## tetragonal Ag2ZnSiTe4 [I-4, No. 82], P on the Si site (P_Si), Δμ at the growth limit of lowest defect ΔHf
r2SCAN+rVV10 with HSE06 band edges results
formation energy with Fermi level at valence band top (charge +1): 0.77 eV
formation energy with Fermi level at valence band top (charge 0): 1.36 eV
formation energy with Fermi level at valence band top (charge -1): 2.38 eV